First-principles data

Formula	Symmetry	System	Functional	First-shell Nb bond distance (max.) [Å]	Strain component in the direction normal to (001) [%]
NbLa2LiO6	P21/c	biaxially strained by -1% in the (001) plane	DFT-r2SCAN	1.991	0.930